Computed values

## Mn4CuTe8 (space group F-43m)
PET-OMat-S (machine-learned potential) results
unit cell volume: 1379 Å³
number of formula units Z: 4
volume per atom: 26.52 Å³

## Na2RhH3 (space group Immm)
r²SCAN+rVV10 results
volume of the conventional unit cell: 136.3 Å³
number of atoms in the cell: 12

## RaMnO2 (space group Cmce)
r²SCAN+U results
unit cell volume: 564.5 Å³
number of atoms in the cell: 32
volume per atom: 17.64 Å³

## Zn4AsNBr2 (space group I-4)
r2SCAN results
conventional cell volume (Z = 2): 339.4 Å³

## RbBiSb (space group C2/m)
r2SCAN results
unit cell volume (Z = 4): 520.9 Å³

## PVO4 (space group I41/amd)
SevenNet-l3i5 (machine-learned potential) results
conventional cell volume: 247.6 Å³
number of atoms in the cell: 24

## In5Sn (space group R32)
PW91 results
cell volume (hexagonal axes): 499.1 Å³
number of atoms in the cell: 18

## Pt8AuSn7S8 (space group P1)
r2SCAN results
unit-cell volume (Z = 1): 464.9 Å³

## La2AlGe2 (space group C2/c)
r²SCAN+rVV10 results
unit-cell volume: 485.6 Å³
number of formula units Z: 4

## CaI2 (space group Pnma)
CHGNet 0.3.0+D3(BJ) (machine-learned potential) results
volume of the conventional unit cell: 482.0 Å³
number of formula units Z: 4

## ScCuOS (space group P4/nmm)
SevenNet-l3i5+D3(BJ) (machine-learned potential) results
unit cell volume: 106.2 Å³
number of formula units Z: 2

## Sc3Fe2RuSi3 (space group Amm2)
r2SCAN results
remark: doubtful: it relaxed to a cell whose proportions differ from the given one's by over 8%
volume of the conventional unit cell (Z = 2): 280.6 Å³